compound  symmetry  theory  result
Pd2Au5In4  P2/m, no. 10  r²SCAN  In 5p PDOS per atom integrated over occupied states 2.3; DOS-weighted average of E − E_F over occupied In 5p states -4.02 eV
CaInF5  C2/c, no. 15  r2SCAN shifted to the HSE06 gap  index of refraction along c at a wavelength of 589 nm 1.41; real part of the refractive index for E ∥ b at 589 nm 1.42; refractive index at 589 nm normal to the bc plane 1.43